Crystal & Symmetry & System & Functional & Result \\
\hline
marcasite LiO2 & Pnnm & - & r2SCAN & distance to the convex hull 40 meV per atom; cohesive energy Ec 3.41 eV atom⁻¹; density 2.41 g/cc \\
Sn₂SeS & Pmn2₁, orthorhombic & - & r2SCAN+rVV10 and r2SCAN & max. thickness-shear k² 1.4 %; maximum e31,f of a clamped film 0.36 C/m²; energy harvesting figure of merit in the optimum orientation 0.57 GPa \\
Na₃AlAs₂ & Ibam, orthorhombic & - & r2SCAN + SOC & thermopower S (undoped, a direction, 900 K) -776 uV/K; intrinsic Sbb(900 K) -770 uV/K; thermoelectric power of the undoped crystal parallel to the c axis at 900 K -461 uV/K \\
Zn₂Sn₃O₈ & C2/m, monoclinic & free holes & HSE06 + SOC & thermoelectric power (TEP) at 900 K with doping of 1e+18 per cubic centimetre 856 uV/K; thermoelectric power (TEP) at 900 K with doping of 1e+19 per cubic centimetre 658 uV/K; thermoelectric power (TEP) at 900 K with doping of 1e+20 per cubic centimetre 460 uV/K; thermoelectric power (TEP) at 900 K with doping of 1e+21 per cubic centimetre 262 uV/K \\
RbIn₃S₅ & P2/m, monoclinic & for T = 300 K & r2SCAN+rVV10 & median group velocity of heat-carrying phonons along the direction of lowest thermal conductivity 0.97 km/s; median lifetime of the phonons responsible for heat conduction along the hardest heat-flow direction 6.4 ps \\
lithiowodginite (LiTa₃O₈) & - & W incorporated on the Ta sublattice, Wyckoff 4e, x = 0, y = 0.67, z = 0.25 & DD-RSH-CAM & no-phonon line energy for hole trapping by the defect in charge state 0 4.08 eV; dFC (hole capture, initial charge state 0) 0.98 eV; mean energy of the phonons coupled to hole capture by a centre of charge 0 102 meV; lower-bound estimate of the Huang–Rhys parameter S for hole trapping in charge state 0 9.7; classical barrier ΔEb for non-radiative hole capture in the 0 charge state 2.44 eV; vertical emission energy for radiative hole capture by the 0 state 3.09 eV \\
UCo₂Ge₂ & I4/mmm, tetragonal & biaxially strained by +2.4% in the (001) plane & r2SCAN & density of states within about 0.2 eV of the Fermi energy 1.156 states/eV per atom; spin polarization around the Fermi energy 47.72 %; maximum atom-resolved spin moment 2.250 Bohr magnetons \\
Rh₂Ni & Pmmn, orthorhombic & - & MACE-MPA-0 (machine-learned potential) & volume 13 Å3/atom \\